DFT results

## As2K2Si in Ibam, orthorhombic
vdW-DF3-opt1 results
conventional cell volume (20 atoms): 572.8 Å³
volume per atom: 28.64 Å³

## CaAu2O4 in I41/a
PW91 results
volume of the unit cell (28 atoms): 373.6 Å³
volume per atom: 13.34 Å³

## HfAu in P4/nmm
HSEsol results
unit cell volume (Z = 2): 75.44 Å³

## Ge3Te2Se in P3m1
r2SCAN+rVV10 results
volume of the unit cell (6 atoms): 153.7 Å³
volume per atom: 25.62 Å³